Computed values

Task: estimate the r²SCAN+U+rVV10 result for Fe(H₂PO₄)₂·2H₂O (P2₁/c).
Answer: one-dimensional rms displacement of Fe atoms at 298 K 0.095 Å, one-dimensional rms displacement of H atoms at 298 K 0.164 Å, one-dimensional rms displacement of P atoms at 298 K 0.098 Å and one-dimensional rms displacement of O atoms at 298 K 0.128 Å

Q: What does r²SCAN+rVV10 give for Cs₂NaScP₂ (Ibam)?
A: The one-dimensional rms displacement of Cs atoms at 298 K is 0.149 Å, the one-dimensional rms displacement of Na atoms at 298 K is 0.136 Å, the one-dimensional rms displacement of Sc atoms at 298 K is 0.101 Å and the one-dimensional rms displacement of P atoms at 298 K is 0.113 Å.

Q: What does r²SCAN+U+rVV10 give for FeIrBr₆ (P3̄1c)?
A: The one-dimensional rms displacement of Fe atoms at 298 K is 0.119 Å, the one-dimensional rms displacement of Ir atoms at 298 K is 0.101 Å and the one-dimensional rms displacement of Br atoms at 298 K is 0.123 Å.

Task: estimate the r2SCAN result for BaBe2Si2O7 (Pmn21).
Answer: one-dimensional rms displacement of Ba atoms at 298 K 0.092 Å, one-dimensional rms displacement of Be atoms at 298 K 0.074 Å, one-dimensional rms displacement of Si atoms at 298 K 0.061 Å and one-dimensional rms displacement of O atoms at 298 K 0.079 Å

Q: What does r²SCAN+rVV10 give for Ag₂MnP₂S₆ (C2/c)?
A: The one-dimensional rms displacement of Ag atoms at 298 K is 0.212 Å, the one-dimensional rms displacement of Mn atoms at 298 K is 0.120 Å, the one-dimensional rms displacement of P atoms at 298 K is 0.097 Å and the one-dimensional rms displacement of S atoms at 298 K is 0.112 Å.

Q: What does r2SCAN give for AgCuSe (Cmcm)?
A: The one-dimensional rms displacement of Ag atoms at 298 K is 0.223 Å, the one-dimensional rms displacement of Cu atoms at 298 K is 0.161 Å and the one-dimensional rms displacement of Se atoms at 298 K is 0.139 Å.

Task: estimate the r²SCAN+rVV10 result for CsLuCdTe₃ (Cmcm).
Answer: one-dimensional rms displacement of Cs atoms at 298 K 0.159 Å, one-dimensional rms displacement of Lu atoms at 298 K 0.115 Å, one-dimensional rms displacement of Cd atoms at 298 K 0.133 Å and one-dimensional rms displacement of Te atoms at 298 K 0.117 Å

Q: What does r²SCAN+rVV10 give for MgCdSn2P4 (I-4)?
A: The one-dimensional rms displacement of Mg atoms at 298 K is 0.113 Å, the one-dimensional rms displacement of Cd atoms at 298 K is 0.119 Å, the one-dimensional rms displacement of Sn atoms at 298 K is 0.096 Å and the one-dimensional rms displacement of P atoms at 298 K is 0.099 Å.

Task: estimate the r2SCAN result for Zn(NO₃)₂ (R3̄).
Answer: one-dimensional rms displacement of Zn atoms at 298 K 0.111 Å, one-dimensional rms displacement of N atoms at 298 K 0.104 Å and one-dimensional rms displacement of O atoms at 298 K 0.127 Å

Task: estimate the r²SCAN+rVV10 result for Rb₄CaBr₆ (R3̄c).
Answer: one-dimensional rms displacement of Rb atoms at 298 K 0.172 Å, one-dimensional rms displacement of Ca atoms at 298 K 0.131 Å and one-dimensional rms displacement of Br atoms at 298 K 0.159 Å

Task: estimate the r2SCAN result for GaZr₄N₃ (P6₃/mmc).
Answer: one-dimensional rms displacement of Ga atoms at 298 K 0.098 Å, one-dimensional rms displacement of Zr atoms at 298 K 0.055 Å and one-dimensional rms displacement of N atoms at 298 K 0.063 Å

Q: What does r2SCAN give for Ag₂GaS₃ (Cc)?
A: The one-dimensional rms displacement of Ag atoms at 298 K is 0.162 Å, the one-dimensional rms displacement of Ga atoms at 298 K is 0.121 Å and the one-dimensional rms displacement of S atoms at 298 K is 0.128 Å.

Q: What does r²SCAN+U give for Fe3Ge2O8 (P21/c)?
A: The one-dimensional rms displacement of Fe atoms at 298 K is 0.070 Å, the one-dimensional rms displacement of Ge atoms at 298 K is 0.062 Å and the one-dimensional rms displacement of O atoms at 298 K is 0.078 Å.

Q: What does r2SCAN give for Rb₂Co₃S₄ (Ibam)?
A: The one-dimensional rms displacement of Rb atoms at 298 K is 0.141 Å, the one-dimensional rms displacement of Co atoms at 298 K is 0.109 Å and the one-dimensional rms displacement of S atoms at 298 K is 0.112 Å.

Q: What does r2SCAN give for T2-phase Ta₅GeB₂?
A: The one-dimensional rms displacement of Ta atoms at 298 K is 0.047 Å, the one-dimensional rms displacement of Ge atoms at 298 K is 0.053 Å and the one-dimensional rms displacement of B atoms at 298 K is 0.067 Å.

Q: What does r2SCAN give for Pd2Zn (Pnma)?
A: The one-dimensional rms displacement of Pd atoms at 298 K is 0.080 Å and the one-dimensional rms displacement of Zn atoms at 298 K is 0.088 Å.